* PtOF2 (Pca21): r2SCAN + spin-orbit coupling (remark: The undoped crystal's own electrons and holes change the coefficient by 10 μV/K or more up to 10¹⁸ per cm³ at 600 K and up to 10²⁰ at 900 K, and the second set's often at heavier doping and lower temperature too. Those values, of which some even have their sign reversed, hang on the gap, and on giving electrons and holes the same relaxation time. r2SCAN usually makes a gap too narrow. HSE06 gives these bands a gap of 2.24 eV; The holes are so heavy that they may hop rather than move in bands, which the calculation assumes) undoped conductivity over relaxation time (a, 600 K) 0.0032 ×10¹⁸ per Ω m s, undoped conductivity over relaxation time (a, 900 K) 0.083 ×10¹⁸ per Ω m s, undoped conductivity over relaxation time (b, 600 K) 0.00067 ×10¹⁸ per Ω m s, undoped conductivity over relaxation time (b, 900 K) 0.013 ×10¹⁸ per Ω m s, undoped conductivity over relaxation time (c, 600 K) 0.0032 ×10¹⁸ per Ω m s, undoped conductivity over relaxation time (c, 900 K) 0.083 ×10¹⁸ per Ω m s
* FeP₃O₁₁ (010) surface (C2/c, monoclinic), terminated by O (out of PO₃) over 2 O, 2 O (out of PO₃), 2 P, a half layer of O, 2 O, PO (out of PO₃), 2 O, 2 Fe, 2 O, 2 O, PO₂ (out of PO₃) and 2 P: r2SCAN+U outer atoms move out from slab middle (O) -0.08 Å